{"compound": "HfTi2Ni3Sn3", "space_group": "Imm2", "method": "SevenNet-0+D3(BJ) (machine-learned potential)", "volume of the unit cell [Å³]": 315.2, "number of formula units Z": 2}
{"compound": "Y2V3Ge4", "space_group": "#14", "method": "r²SCAN", "volume of the unit cell (18 atoms) [Å³]": 318.2}
{"compound": "ZnPo (zinc polonide)", "space_group": "#186", "method": "BLYP", "volume of the unit cell (4 atoms) [Å³]": 141.1, "volume per atom [Å³]": 35.28}
{"compound": "Ga2VO4", "space_group": "#74", "method": "r²SCAN", "volume of the unit cell [Å³]": 291.5, "number of atoms in the cell": 28, "volume per atom [Å³]": 10.41}
{"compound": "GeIBr", "space_group": "Pnma", "method": "r²SCAN+rVV10", "volume of the unit cell [Å³]": 389.0, "number of formula units Z": 4}
{"compound": "Al4Ga2As3I3", "space_group": "#8", "method": "rVV10", "volume of the unit cell [Å³]": 704.4, "number of formula units Z": 2}
{"compound": "Ba6TeS5", "space_group": "#12", "method": "r²SCAN+rVV10", "volume of the unit cell [Å³]": 823.4, "number of atoms in the cell": 24}
{"compound": "NiAs-type nickel bismuthide", "method": "GGA-PBE", "volume of the unit cell [Å³]": 79.52, "number of atoms in the cell": 4, "volume per atom [Å³]": 19.88}
{"compound": "Rh5Sn3", "space_group": "#55", "method": "r²SCAN", "volume of the unit cell [Å³]": 255.7, "number of atoms in the cell": 16, "volume per atom [Å³]": 15.98}
{"compound": "TiNbPtAl3", "space_group": "Amm2", "method": "PET-OMat-S (machine-learned potential)", "volume of the unit cell [Å³]": 190.1, "number of formula units Z": 2}
{"compound": "InAl2NSb2", "space_group": "#8", "method": "HSE", "volume of the unit cell [Å³]": 276.4, "number of atoms in the cell": 12, "volume per atom [Å³]": 23.03}
{"compound": "ordered BiOI0.25Br0.75", "space_group": "#6", "method": "r²SCAN", "volume of the unit cell (12 atoms) [Å³]": 281.4, "volume per atom [Å³]": 23.45}
{"compound": "Ca2FeOsO6", "space_group": "P21/c", "method": "r²SCANh", "volume of the unit cell [Å³]": 910.4, "number of atoms in the cell": 80, "volume per atom [Å³]": 11.38}
{"compound": "hercynite (iron(II) aluminate)", "method": "CHGNet 0.3.0 (machine-learned potential)", "volume of the unit cell (Z = 8) [Å³]": 561.2}
{"compound": "ordered Hf0.75Zr1.25O", "space_group": "#44", "method": "GGA-PBEsol", "volume of the unit cell (24 atoms) [Å³]": 370.1}
{"compound": "ordered Ba3Mg0.5Zn0.5Se4", "space_group": "#155", "method": "HSE", "volume of the unit cell (hexagonal axes) [Å³]": 1587, "number of atoms in the cell": 48}
{"compound": "NaAgCrBr6", "space_group": "#149", "method": "r²SCAN+U+rVV10", "volume of the unit cell (9 atoms) [Å³]": 245.2}
{"compound": "CsFeO2", "space_group": "Ima2", "method": "r²SCAN+U", "volume of the unit cell [Å³]": 902.9, "number of formula units Z": 12, "volume per atom [Å³]": 18.81}
{"compound": "TaNb2Mo2Rh", "space_group": "#107", "method": "BEEF-vdW", "volume of the unit cell [Å³]": 401.8, "number of formula units Z": 4, "volume per atom [Å³]": 16.74}
{"compound": "Hf2Se (dihafnium selenide)", "space_group": "#194", "method": "r²SCAN", "volume of the unit cell (Z = 2) [Å³]": 125.3}
{"compound": "zinc-blende ZnSe", "method": "vdW-DF3-opt1", "volume of the unit cell [Å³]": 179.7, "number of atoms in the cell": 8}
{"compound": "RuCo4Cu4", "space_group": "#139", "method": "GGA-PBEsol", "volume of the unit cell (18 atoms) [Å³]": 202.2}
{"compound": "ordered Hg0.75Zn0.25S0.5Te0.5", "space_group": "#25", "method": "r²SCAN+D3(BJ)", "volume of the unit cell [Å³]": 225.9, "number of atoms in the cell": 8}
{"compound": "MnCo5P", "space_group": "#123", "method": "PET-OMat-S (machine-learned potential)", "volume of the unit cell [Å³]": 75.40, "number of atoms in the cell": 7}